Calculated properties

Calculations on a neutral lanthanum monovacancy in fergusonite LaNbO$_4$ (lanthanum-rich environment) with r2SCAN yield a formation energy of 14.34 eV.
Calculations on a neutral manganese monovacancy in hexagonal Mn$_3$Al$_9$Si (P6$_3$/mmc, #194) (manganese-rich environment) with r2SCAN yield a formation energy of 1.50 eV.
Calculations on a neutral O vacancy in CoTiO3 (R-3) (O-rich) with r2SCAN+U yield a formation energy of 5.80 eV.
With PET-OMat-S (machine-learned potential), we obtain for a neutral aluminum self-interstitial in tetragonal La$_2$AgAl$_7$ (P-4m2, #115) (30-atom cell, chemical potentials of the pure elements) a formation energy of 2.35 eV.
With mBEEF, we obtain for a neutral Hf vacancy in B33 HfPt (Cmcm) (24-atom cell, Hf-rich) (remark: doubtful: it includes the strain energy of another functional's geometry) a formation energy of 4.28 eV.
With PBEsol, we obtain for a neutral zinc monovacancy in rhombohedral Pt$_2$CuZn (R-3m, #166) (36-atom cell, chemical potentials of the pure elements) (remark: doubtful: it relaxed to a cell whose proportions differ from the given one's by over 8%) a formation energy of 1.06 eV.
With r2SCAN, we obtain for a neutral silver monovacancy in tetragonal SrAgGe$_3$ (I4mm, #107) (25-atom cell, chemical potentials of the pure elements) a formation energy of 0.53 eV.
With HSE06, we obtain for a neutral Te-on-Ge antisite in La4GePTe2 (P2/m) (32-atom cell, from the pure elements) (remark: doubtful: it includes the strain energy of another functional's geometry) a formation energy of -1.42 eV.
Calculations on a neutral magnesium monovacancy in cubic Mg$_5$Ag$_3$ (Im-3m, #229) (magnesium-rich environment) with r2SCAN yield a formation energy of 0.04 eV.
With PBEsol, we obtain for a neutral silicon monovacancy (site 5 of 5) in monoclinic Ge$_6$Si$_5$C$_3$ (Cm, #8) (28-atom cell, chemical potentials of the pure elements) a formation energy of 1.46 eV.
Calculations on a neutral cadmium antisite on the tellurium site (next to 4 Cd) in trigonal Mg$_3$Cd$_3$Se$_4$Te$_2$ (P3m1, #156) (48-atom cell, chemical potentials of the pure elements) with r2SCAN yield a formation energy of 3.18 eV.
With HSE06, we obtain for a neutral Pt-on-Si antisite (site 2 of 3) in La2ScPt3Si4 (P-4m2) (30-atom cell, from the pure elements) (remark: doubtful: it includes the strain energy of another functional's geometry) a formation energy of 1.37 eV.
With r2SCAN+D3(BJ)-ATM, we obtain for a neutral germanium monovacancy in tetragonal BeHgGeSe$_4$ (I-4, #82) (35-atom cell, chemical potentials of the pure elements) (remark: doubtful: it includes the strain energy of another functional's geometry) a formation energy of 4.68 eV.
Calculations on a neutral antimony antisite on the phosphorus site in hexagonal ordered LaNiSb$_{0.5}$P$_{0.5}$ (P-6m2, #187) (24-atom cell, chemical potentials of the pure elements) with PBEsol yield a formation energy of 0.86 eV.
Calculations on a neutral lanthanum monovacancy (next to 1 La, 12 Ni and 3 Y) in monoclinic La$_3$YNi$_8$ (Cm, #8) (36-atom cell, chemical potentials of the pure elements) with r2SCAN yield a formation energy of -0.13 eV.
Calculations on a neutral Se vacancy (site 3 of 8) in Cd5Zn3Se8 (P3m1) (48-atom cell, from the pure elements) with HSE06 yield a formation energy of 3.28 eV.
With r2SCAN, we obtain for a neutral tin monovacancy in orthorhombic ordered Sn$_{0.875}$Ge$_{0.125}$O$_2$ (Immm, #71) (4j site at (0.5, 0, 0.38), Sn-rich conditions) a formation energy of 12.09 eV.
With r2SCAN, we obtain for a neutral niobium monovacancy in corundum-type Mg$_4$Nb$_2$O$_9$ (niobium-rich environment) a formation energy of 15.32 eV.
Calculations on a neutral chromium monovacancy (site 2 of 2) in rhombohedral MnCr$_2$GeSe$_6$ (R3, #146) (30-atom cell, chemical potentials of the pure elements) with r2SCAN+rVV10 (remark: doubtful: it includes the strain energy of another functional's geometry) yield a formation energy of 2.54 eV.
With PBEsol, we obtain for a neutral Ti-on-Sb antisite (next to 6 Ti) in ZrTi3Sb2P2 (P3m1) (32-atom cell, from the pure elements) a formation energy of 3.65 eV.
With r2SCAN, we obtain for a neutral indium antisite on the hafnium site (6-fold site) in hexagonal Hf$_4$InN$_3$ (P6$_3$/mmc, #194) (48-atom cell, chemical potentials of the pure elements) (remark: doubtful) a formation energy of 5.21 eV.
Calculations on a neutral iodine monovacancy (2-fold site) in triclinic RbMnI$_3$ (P-1, #2) (30-atom cell, chemical potentials of the pure elements) with r2SCAN (remark: doubtful: it includes the strain energy of another functional's geometry) yield a formation energy of 3.02 eV.
With rev-vdW-DF2, we obtain for a neutral lithium self-interstitial in hexagonal Li$_3$As (P6$_3$/mmc, #194) (supercell size: 24 atoms, chemical potential limit: As-rich) (remark: doubtful: it includes the strain energy of another functional's geometry) a formation energy of 1.79 eV.
With optB88-vdW, we obtain for a neutral Hf vacancy in Hf2CSi (P63/mmc) (32-atom cell, from the pure elements) (remark: doubtful: it includes the strain energy of another functional's geometry) a formation energy of 4.78 eV.
With r2SCAN, we obtain for a neutral chromium monovacancy in tetragonal MoCr$_2$MnAl$_2$ (P4mm, #99) (1a position, fractional coordinates 0, 0, 0.36, chromium-rich environment) a formation energy of 1.28 eV.
With r2SCAN+rVV10, we obtain for a neutral ruthenium monovacancy in monoclinic RuCuZn$_2$ (C2/m, #12) (36-atom cell, chemical potentials of the pure elements) (remark: doubtful: it includes the strain energy of another functional's geometry) a formation energy of 1.17 eV.
Calculations on a neutral silicon monovacancy in hexagonal Al$_4$SiC$_4$ (silicon-rich environment) with r2SCAN yield a formation energy of 6.75 eV.
With r2SCAN, we obtain for a neutral thulium monovacancy in orthorhombic TmNiC$_2$ (Amm2, #38) (thulium-rich environment) a formation energy of 3.86 eV.
Calculations on a neutral oxygen monovacancy in monoclinic TlTaO$_4$ (P2/c, #13) (oxygen-rich environment) with r2SCAN yield a formation energy of 2.76 eV.
Calculations on a neutral Fe-on-Li antisite (site 4 of 4) in Li4NbFe3O12 (P2) (40-atom cell, from the pure elements) with r2SCAN (remark: not the ground state) yield a formation energy of -0.47 eV.
With vdW-DF-cx, we obtain for a neutral tin monovacancy in spinel SnGe$_2$N$_4$ (28-atom cell, chemical potentials of the pure elements) (remark: doubtful: it includes the strain energy of another functional's geometry) a formation energy of 7.68 eV.
With r2SCAN, we obtain for a neutral oxygen monovacancy in orthorhombic Ti$_3$Sn$_7$O$_{20}$ (Cmmm, #65) (Wyckoff 4i, x = 0, y = 0.3, z = 0, oxygen-rich growth) a formation energy of 4.26 eV.